Computed values

the Ba2Y2O5(010) surface [C2/m, #12] (Ba2Y2O5-terminated, with Ba2Y2O5 beneath) was studied in DFT (r2SCAN), where its calculated surface band gap equals 2.88 eV.
The (-111) surface of In2CrTiF8 [P-1] (ending in F over F and F) was studied in r²SCAN+U+rVV10, where its calculated surface band gap equals 0.80 eV.
Within DFT (r2SCAN), the (01-11) face of Y2O2(CN2) [P-3m1, #164] (O-terminated, with N beneath) is found to have a calculated surface band gap of 4.13 eV.
Within DFT (r2SCAN), the Ba3Te4O11(01-1) surface [P-1, #2] (O-terminated, with O, a half layer of O, Te and Te beneath) is found to have a calculated surface band gap of 3.68 eV.
Within r²SCAN+rVV10, the CuAlCOCl4(001) surface [P-1, #2] (terminated by 2 Cl, with CuAlCO beneath) is found to have a calculated surface band gap of 4.02 eV.
the Ag2NiCr2S6(11-1) surface [C2/m, #12] (S-terminated, with AgCr beneath) was studied in DFT (r2SCAN), where its calculated surface band gap equals 0.58 eV.
Within DFT (r2SCAN), the (110) surface of B2AsP [P-4m2] (ending in half a plane of B over AsP) is found to have a calculated surface band gap of 0.08 eV.
The (001) surface of ZnGa2SiAs4 [I-42m] (ending in half a plane of Ga over 2 As) was studied in DFT (r2SCAN), where its calculated surface band gap equals 1.11 eV.
Within DFT (r2SCAN), the Aurivillius-phase SrBi2Nb2O9(100) surface [Cmc21, #36] (terminated by a half layer of O, with Bi beneath) is found to have a calculated surface band gap of 2.64 eV.
The (10-14) surface of HgCd2O3 [R-3m] (ending in O over Cd) was studied in DFT (r2SCAN), where its calculated surface band gap equals 0.27 eV.
The (001) surface of DyAsTe [Pnma] (ending in Dy over Te) was studied in DFT (r2SCAN) (remark: 4f levels left out), where its calculated surface band gap equals 0.20 eV.
Within r²SCAN+U, the Mn2TiO6(0001) surface [P-31m, #162] (terminated by a half layer of Ti, with 3 O beneath) is found to have a calculated surface band gap of 1.47 eV.
the Mg8ZnN6(10-10) surface [P63/mcm, #193] (Mg3N2-terminated, with Mg2ZnN2 beneath) was studied in DFT (r2SCAN), where its calculated surface band gap equals 1.01 eV.
the C6H12Ga4O18P6(011) surface [P-1, #2] (terminated by a half layer of O, with O, P, H, GaHO, a half layer of O and C beneath) was studied in r²SCAN+rVV10, where its calculated surface band gap equals 2.72 eV.